LuBa2BO2N2 (C2/m) by HSEsol → cell volume V (16 atoms) 258.1 Å³, volume per atom 16.13 Å³
ordered Al0.5Ga0.5P (R3m) by r²SCAN → unit-cell volume (hexagonal axes, 12 atoms) 244.5 Å³, volume per atom 20.38 Å³
MoCrCN (R3m) by GGA-PBE → unit cell volume (hexagonal axes) 115.8 Å³, number of atoms in the cell 12
RuTaTi4 (C2/m) by r²SCAN → unit cell volume (12 atoms) 195.4 Å³, volume per atom 16.28 Å³
MgSc2CSb (P4/mmm) by HSE → cell volume V 89.64 Å³, number of atoms in the cell 5, volume per atom 17.93 Å³
Sn2TaSe6 (P-3m1) by PBE+D3(BJ) → volume of the unit cell 216.9 Å³, number of formula units Z 1
Ga2In2N3As (Pmm2) by DFT-LDA → cell volume V 124.8 Å³, number of atoms in the cell 8
GaZn2YMg (I-4m2) by r²SCAN → cell volume V 191.4 Å³, number of formula units Z 2